{"formula": "Hf2OZr2", "sg": "P4/mmm, tetragonal", "case": "Ni_i", "xc": "r2SCAN", "volume that one added Ni atom takes up [Å³]": 14.5, "change of the cell's net moment with one Ni atom added [μB]": 0.00}